Simulation summary

r2SCAN+rVV10 predicts that LaCuTeSe (space group #14) has a magnetic moment of 0.00 μB/atom.

r2SCAN+rVV10 predicts that Sr2MnZnO2Se2 (space group #8) (using the Sr2MnZnO2S2 cell parameters) has a magnetic moment of 0.00 μB/atom.

r²SCAN predicts that Sc3O4Br (space group #63) has a magnetic moment of 0.00 μB/atom.

PBEsol gives Pu2O2Se (space group P-3m1) a magnetic moment of 2.00 μB/atom.

r²SCAN predicts that CsGdO2 (space group #194) has a magnetic moment of 0.00 μB/atom.

r²SCAN gives Fe5Ir4 (space group #166) a magnetic moment of 0.37 μB/atom.

r2SCAN+rVV10 predicts that A7 phosphorus has a magnetic moment of 0.00 μB/atom.

PBEsol gives MnCu5 (space group #65) a magnetic moment of 0.64 μB/atom.